Computed values

MACE-MPA-0 (machine-learned potential) gives NbTiC2 (P4/mmm) a unit cell volume (4 atoms) of 43.20 Å³ and a volume per atom of 10.80 Å³.
MS2 predicts that TaRhSn (F-43m) has a unit cell volume (Z = 4) of 230.3 Å³.